According to r²SCAN, K₃Pr(PO₄)₂ (No. 11) has an energy separation between the two lowest conduction bands of 0.25 eV, an effective hole mass of 12 m_0, a valence-band density-of-states effective mass of 17 m_0 and a valence band effective density of states Nv at 300 K of 1.7e+21 per cm³.